Formula & Space group & Theory & Remark & Result \\
\hline
copper hafnium tantalum telluride (CuHfTaTe$_{5}$) & C2/m, no. 12 & r2SCAN+rVV10 & - & mass density 7.65 g/cm³; energy relative to competing phases 33 meV per atom; atomisation energy per atom 4.50 eV atom⁻¹; electronic density of states at the Fermi level N(E$_{F}$) 0.09 per eV per atom \\
glassy (La$_{2}$O$_{3}$)$_{0.333}$(SiO$_{2}$)$_{0.667}$ & - & a learned potential & - & ρ 4.556 g/cm³; number density (ρ$_{N}$) 67.670 atoms/nm³; mean coordination number (CN) of cations 5.693 \\
yttrium zirconium bismuth antimonide (Y$_{4}$Zr$_{4}$BiSb$_{3}$) & Amm2, no. 38 & r2SCAN & - & mass density 6.974 g/cm³; ⟨d$_{NN}$⟩ 3.076 Å; a-axis lattice constant 6.069 Å; cell length b 6.069 Å; c 16.74 Å; mean nearest-neighbour (NN) distance of antimony for a coordination number of 9 3.110 Å \\
NbSn & P213 & r2SCAN & - & mass density 8.70 g/cm³; energy relative to competing phases 57 meV per atom; atomisation energy per atom 4.96 eV atom⁻¹; electronic density of states at the Fermi level N(E$_{F}$) 0.41 per eV per atom \\
glassy (Al$_{2}$O$_{3}$)$_{0.626}$(ZrO$_{2}$)$_{0.374}$ & - & r2SCAN+rVV10 & a learned potential made the glass & ρ 3.87 g/cm³ \\
scandium tantalum nitride (Sc$_{3}$TaN$_{4}$) & Cmmm, no. 65 & r2SCAN+rVV10 & - & mass density 7.05 g/cm³; energy relative to competing phases 35 meV per atom; atomisation energy per atom 7.08 eV atom⁻¹; electronic density of states at the Fermi level N(E$_{F}$) 0.21 per eV per atom \\
Ti10V2Mo4N15 & I4/mmm & r2SCAN & - & mass density 6.47 g/cm³; energy relative to competing phases 41 meV per atom; atomisation energy per atom 6.35 eV atom⁻¹; electronic density of states at the Fermi level N(E$_{F}$) 0.43 per eV per atom \\
copper manganese gallium sulfide (CuMnGaS$_{3}$) & Cm, no. 8 & r2SCAN & - & mass density 4.03 g/cm³; energy relative to competing phases 23 meV per atom; atomisation energy per atom 3.95 eV atom⁻¹ \\